According to r²SCAN+rVV10 with HSE06 band edges, a H interstitial (H_i) in beta-GaSe (in the growth limit that most favours this defect) has a midgap formation energy of 1.76 eV.

According to r²SCAN, orthorhombic AuPdNb6 (space group Cmmm) has a Re(ε) at 633 nm of -18 and an imaginary part of the relative permittivity at 633 nm of 31.

At the GGA-PBEsol level, orthorhombic PbCoFe14 (space group Cmmm) shows a magnetization M of 2.15 μ_B/atom.

At the r²SCAN level, a N-for-H substitution (N_H) in hexagonal AlIrCeH2 (space group P63/mmc) (1 in every 12 substituted) shows an electronic DOS in a window of about ±0.4 eV centered on the Fermi energy of 0.823 states/eV per atom, a spin polarisation in the vicinity of the Fermi level of 52.94 % and a largest atomic spin magnetic moment of 0.809 μB.

At the r²SCAN level, hexagonal Zn3Au2IrY3 (space group P-62m) shows a single-crystal elastic constant C11 of 128 GPa, a single-crystal elastic constant C12 of 77.7 GPa, a single-crystal elastic constant C13 of 85.5 GPa, a single-crystal elastic constant C33 of 120 GPa and a single-crystal elastic constant C44 of 38.9 GPa.

At the HSE06 + spin-orbit coupling level, hexagonal SnZnCa (space group P63/mmc) shows a Seebeck coefficient at zero doping and 300 K with 1/τ(E) ∝ DOS(E) of 11 uV/K, a Seebeck coefficient at zero doping and 600 K with 1/τ(E) ∝ DOS(E) of 42 uV/K and a Seebeck coefficient at zero doping and 900 K with 1/τ(E) ∝ DOS(E) of 45 uV/K.

According to r²SCAN, La2Ni3CuSi4 (space group P-4m2) has an ε2^inter(0.5 eV) of 53, an ε2^inter(0.75 eV) of 38, an ε2^inter(1 eV) of 27, an ε2^inter(1.25 eV) of 17, an ε2^inter(1.5 eV) of 14 and an ε2^inter(2 eV) of 12.

According to r²SCAN, LaCu6Ga4 (space group P-6m2) has a volume-normalised absorption cross-section of a small spherical particle in water over 400–700 nm of 20 μm²/μm³ and a volume-normalised absorption cross-section of a small spherical particle in water over 700–1350 nm of 3.7 μm²/μm³.

According to r²SCAN, the XPS Ru 3d signal of tetragonal Ru2YbGe2 (space group I4/mmm) (reference: ruthenium, in space group 194) has a XPS binding energy referenced to EF of 279.02 eV, a shift in binding energy of -0.98 eV, an initial-state shift of -1.15 eV and a screening contribution to the core-level shift of 0.17 eV.

According to r²SCAN+rVV10, rhombohedral NpNaSe2 (space group R-3m) has an effective density of states in the valence band at room temperature of 1.8e+19 cm⁻³, an energy offset ΔE to the next same-spin valence band of 0.20 eV and an E_VBM − E_VBM(opposite spin) of 1.85 eV.

At the r²SCAN+rVV10 level, rhombohedral HfCe3Rb3S8 (space group R-3m) shows a convex hull distance ΔE_hull of 23 meV/atom, an atomisation energy per atom of 5.18 eV per atom, a calculated density of 4.09 g/cm³ and a formation energy with SOC of -2.051 eV per atom.

According to r²SCAN, tetragonal ZnNi9Fe2 (space group P4/mmm) has an ε2^inter(0.5 eV) of 33, an ε2^inter(0.75 eV) of 35, an ε2^inter(1 eV) of 35, an ε2^inter(1.25 eV) of 36, an ε2^inter(1.5 eV) of 44 and an ε2^inter(2 eV) of 29.

At the r²SCAN+rVV10 level, tetragonal Ca2RbCsAs2 (space group P4mm) shows an electron effective mass m* of 0.27 m_0.

According to r²SCAN, a (010)-oriented orthorhombic AlTaSi surface (space group Fdd2) has a WF of 3.90 eV.

At the r²SCAN level, orthorhombic RuNi2Y6 (space group Immm) shows a formation energy per atom of -0.25 eV per atom.

According to r²SCAN+U, monoclinic CuCrP2O8 (space group P21/m) has a formation energy per atom of -2.05 eV per atom.